{"formula": "Co2Ir2Ni", "sg": "Cm, monoclinic", "xc": "PBEsol", "energy of mixing ΔE_mix (reference states: Ir4Ni and Co4Ni, both in space group I4/m) [meV atom⁻¹]": 13.25, "Voigt-Reuss-Hill Poisson ratio ν_VRH": 0.270, "isotropic aggregate VP [km s⁻¹]": 5.557, "transverse wave speed cT in a polycrystalline solid [km s⁻¹]": 3.120, "θD from elastic constants [K]": 453.5}